Computed values

tetragonal La2Ni3RhSn4 intermetallic (#115) by DFT (r2SCAN) -> nearest neighbours (Ni–Sn) 2.53 Å, nearest neighbours (Rh–Sn) 2.62 Å, nearest neighbours (La–Sn) 3.37 Å
hexagonal Ba3 Co1 O9 Sb2 (#194), T = 600 K by r²SCAN+U -> lattice thermal conductivity 1.2 W/(m K), isotopically pure lattice thermal conductivity 1.2 W/(m K), lattice thermal conductivity in 100 nm grains 1.2 W/(m K), lattice thermal diffusivity 0.44 mm²/s, isochoric heat capacity 2.71 MJ/(m³ K), heat capacity weighted anharmonic linewidth percent of frequency 7.9
Ag3SeO3F3 (R3), electrons by HSE06+SOC -> Seebeck coefficient at 600 K (doping 1e+18 per cm³) -464 μV/K, Seebeck coefficient at 600 K (doping 1e+19 per cm³) -270 μV/K, Seebeck coefficient at 600 K (doping 1e+20 per cm³) -110 μV/K
Sc4Mg3Co (P4/mmm) by r²SCAN, for the best-conducting or the mean polarisation (remark: above a zero of ε1 at 2.14 eV that is too damped to count) -> energy of the lowest plasmon for the best-conducting or the mean polarisation 12.44 eV